Simulation summary

| Crystal | Symmetry | Functional | Result |
|---|---|---|---|
| cubic Ca<sub>8</sub>Rh | Fm-3m | r²SCAN | volume of the conventional unit cell (36 atoms) 1409 Å³ |
| GaAlNSb | R3m | GGA-PBE | volume of the conventional unit cell (hexagonal axes) 442.6 Å³; number of formula units Z 6 |
| monoclinic MgHgS<sub>2</sub> | Cm | PET-OMat-S (machine-learned potential) | volume of the conventional unit cell 398.4 Å³; number of formula units Z 4 |
| monoclinic Co<sub>3</sub>Pt<sub>6</sub>Cu<sub>2</sub>Ni | C2/m | GGA-PBEsol | volume of the conventional unit cell (Z = 2) 316.1 Å³ |
| Fe2Pt3Ni3 | P4mm | MACE-MPA-0 (machine-learned potential) | volume of the conventional unit cell 105.8 Å³; number of atoms in the cell 8 |
| rhombohedral Li<sub>2</sub>Pd<sub>3</sub>Sn<sub>2</sub> | R3m | r2SCAN+rVV10 | volume of the conventional unit cell (hexagonal axes) 354.7 Å³; number of atoms in the cell 21; volume per atom 16.89 Å³ |
| trigonal ScCu<sub>2</sub>GaO<sub>4</sub> | P-3m1 | SevenNet-l3i5+D3(BJ) (machine-learned potential) | volume of the conventional unit cell 95.09 Å³; number of formula units Z 1; volume per atom 11.89 Å³ |
| rhombohedral Ni<sub>2</sub>SbVO<sub>6</sub> | R3 | PBE+U | volume of the conventional unit cell (hexagonal axes) 324.9 Å³; number of formula units Z 3 |
| trigonal GaAlSbP | P3m1 | GGA-PBEsol | volume of the conventional unit cell (4 atoms) 98.04 Å³ |
| rhombohedral Y<sub>6</sub>ScInN<sub>8</sub> | R-3m | SevenNet-0+D3(BJ) (machine-learned potential) | volume of the conventional unit cell (hexagonal axes) 665.2 Å³; number of atoms in the cell 48 |
| WSi3O8 | Immm | SevenNet-l3i5 (machine-learned potential) | volume of the conventional unit cell (24 atoms) 220.5 Å³ |
| orthorhombic Cs<sub>3</sub>CuO<sub>3</sub> | Cmcm | r²SCAN | volume of the conventional unit cell (Z = 4) 697.8 Å³; volume per atom 24.92 Å³ |
| monoclinic LiAgZr<sub>2</sub>F<sub>11</sub> | C2/m | r²SCAN | volume of the conventional unit cell 420.3 Å³; number of atoms in the cell 30 |
| cubic HfV<sub>3</sub>C<sub>4</sub> | Pm-3m | LDA | volume of the conventional unit cell (8 atoms) 76.05 Å³ |
| orthorhombic GeH<sub>3</sub>Cl (chlorogermane) | Cmc2<sub>1</sub> | rVV10 | volume of the conventional unit cell (Z = 4) 309.3 Å³; volume per atom 15.47 Å³ |
| Y2Zn2Al | Immm | r²SCAN | volume of the conventional unit cell (Z = 2) 214.0 Å³ |
| trigonal Sn<sub>3</sub>PtS<sub>3</sub>Se<sub>5</sub> | P3m1 | r2SCAN+rVV10 | volume of the conventional unit cell 285.8 Å³; number of atoms in the cell 12 |
| rock-salt SrS | Fm-3m | MACE-MPA-0+D3(BJ) (machine-learned potential) | volume of the conventional unit cell 214.7 Å³; number of formula units Z 4 |
| tetragonal YBiS | P4/nmm | PET-OMat-S (machine-learned potential) | volume of the conventional unit cell 155.3 Å³; number of atoms in the cell 6 |
| orthorhombic Ti<sub>4</sub>NbW<sub>3</sub>Cu<sub>4</sub> | Amm2 | r²SCAN | volume of the conventional unit cell 355.0 Å³; number of formula units Z 2 |
| orthorhombic Cr<sub>5</sub>B | Pmmn | r²SCAN | volume of the conventional unit cell (24 atoms) 271.2 Å³ |
| monoclinic Cd<sub>6</sub>SeS<sub>3</sub>Te<sub>2</sub> | C2 | HSE | volume of the conventional unit cell 698.5 Å³; number of formula units Z 2 |
| rhombohedral ScTlS<sub>2</sub> | R-3m | r²SCAN | volume of the conventional unit cell (hexagonal axes) 279.8 Å³; number of formula units Z 3 |
| orthorhombic europium(III) fluoride | - | LDA | volume of the conventional unit cell 192.3 Å³; number of formula units Z 4 |
| tetragonal Ti<sub>8</sub>CN<sub>4</sub> | P-4m2 | r²SCAN | volume of the conventional unit cell 152.0 Å³; number of atoms in the cell 13; volume per atom 11.69 Å³ |
| rhombohedral Al<sub>2</sub>NP | R3m | MACE-MPA-0 (machine-learned potential) | volume of the conventional unit cell (hexagonal axes, Z = 3) 181.9 Å³ |
| InBi | P4/nmm | r2SCAN+rVV10 | volume of the conventional unit cell (Z = 2) 122.0 Å³ |
| La3Ni2S7 | I4/mmm | r²SCAN | volume of the conventional unit cell 483.1 Å³; number of atoms in the cell 24 |
| hexagonal InGaO<sub>3</sub> | P6<sub>3</sub>/mmc | SOGGA | volume of the conventional unit cell (10 atoms) 115.1 Å³ |
| orthorhombic TlHIBr | Ima2 | TPSS | volume of the conventional unit cell (Z = 4) 530.9 Å³ |
| cubic ZnGa<sub>6</sub>PbAs<sub>8</sub> | F-43m | r²SCAN | volume of the conventional unit cell (64 atoms) 1516 Å³ |
| triclinic Ag<sub>4</sub>AuRu<sub>3</sub>(SO<sub>4</sub>)<sub>8</sub> | P-1 | r²SCAN | volume of the conventional unit cell (48 atoms) 627.8 Å³ |